| crystal | symmetry | theory | result |
|---|---|---|---|
| Ga₂B₂N₃As | P3m1 | RPA@r2SCAN | E_f -0.14 eV/atom |
| YCsGeBr₆ | P312 | r2SCAN+rVV10 | volume per atom 39.7 Å3/atom |
| W₂BaTeO₉ | P2₁ | r²SCAN | effective mass of electrons 3.40 m_e |
| SnLi₂K₂Te₄ | Fmm2 | r²SCAN | effective mass of electrons 0.48 m_e |